Task: estimate the r²SCAN+U result for Mn3Cr(PO4)4 (P-1).
Answer: average volume per atom 11.1 Å^3/atom

Task: estimate the r²SCAN+SOC result for the strontium zinc bismuth arsenide Sr2ZnBiAs (P2_1/m).
Answer: VB spin splitting 0.00 meV, spin-splitting coefficient α_VB 0.00 eV Å, magnitude of the conduction-band spin splitting 0.00 meV and spin-splitting parameter α of the conduction band 0.00 eV Å